Calculated properties

At the DFT-HSE06 level, tetragonal In2MgSe4 (I-42m, No. 121) (ε_biax = +1.6% in the (110) plane, all other strains zero) shows a lowest optical-branch frequency at the BZ center (negative for an imaginary mode) of 65.55 cm-1. According to DFT-PBEsol, Sc5Bi (Cmmm) has a lowest optical-branch frequency at the BZ center (negative for an imaginary mode) of 89.28 cm-1. According to DFT-r2SCAN, Mg2STe (R3m) has a lowest optical-branch frequency at the BZ center (negative for an imaginary mode) of 64.74 cm-1, a mean phonon thermal conductivity κ_ph at a temperature of 300 K of 11.85 W m⁻¹ K⁻¹, a basal-plane (⊥ c) lattice thermal conductivity at T = 300 K of 13.26 W m⁻¹ K⁻¹, a c-axis lattice thermal conductivity at 300 K of 9.032 W m⁻¹ K⁻¹ and a mean phonon thermal conductivity κ_ph at 300 K, excluding phonon-isotope scattering of 12.54 W m⁻¹ K⁻¹. At the DFT-r2SCAN level, Cu2HgSnS4 (I-42m) (-0.8% uniaxial strain along [100]) shows a lowest optical-branch frequency at the BZ center (negative for an imaginary mode) of 43.98 cm-1. At the GFN1-xTB (tight binding) level, monoclinic Se3Zr (P21/m, No. 11) (ε_biax = +3% in the (001) plane, all other strains zero) shows a lowest optical-branch frequency at the BZ center (negative for an imaginary mode) of 49.02 cm-1. At the DFT-PBEsol level, hexagonal BiCePd (P63/mmc, No. 194) (at the lattice parameters of CePdSb) shows a lowest optical-branch frequency at the BZ center (negative for an imaginary mode) of -74.57 cm-1. According to SevenNet-0 (machine-learned potential), orthorhombic NiO8Sb2Ti (Cmmm, No. 65) has a lowest optical-branch frequency at the BZ center (negative for an imaginary mode) of 124.9 cm-1. At the HISS level, tetragonal MgRhZr2 (P4mm, No. 99) shows a lowest optical-branch frequency at the BZ center (negative for an imaginary mode) of 129.8 cm-1. At the DFT-r2SCAN level, tetragonal SrTiO3 (I4/mcm) (+2% uniaxial strain along [100], other dimensions held) shows a lowest optical-branch frequency at the BZ center (negative for an imaginary mode) of -160.7 cm-1, an average electronic part of the relative permittivity of 5.676 and a directionally averaged long-wavelength refractive index of 2.382. Measurements on unstrained SrTiO3 (Pm-3m) find a refractive index of 2.409 (single crystal, at 589 nm). Measurements on unstrained SrTiO3 (perovskite, Pm-3m) find an electronic permittivity of 5.2. At the MACE-MPA-0 (machine-learned potential) level, tetragonal Pd2Zn3Zr (P4mm, No. 99) (at the lattice parameters of TiPd2Zn3) shows a lowest optical-branch frequency at the BZ center (negative for an imaginary mode) of 83.60 cm-1. At the DFT-r2SCAN level, cubic Hf3O8Si (P-43m, No. 215) shows a lowest optical-branch frequency at the BZ center (negative for an imaginary mode) of 87.06 cm-1, a mean phonon thermal conductivity κ_ph at a temperature of 300 K of 7.062 W m⁻¹ K⁻¹ and a mean phonon thermal conductivity κ_ph at 300 K, excluding phonon-isotope scattering of 7.082 W m⁻¹ K⁻¹. At the rVV10 level, monoclinic ClSbSe (C2/m, No. 12) (under biaxial strain of +3% in the (100) plane) shows a lowest optical-branch frequency at the BZ center (negative for an imaginary mode) of 16.77 cm-1.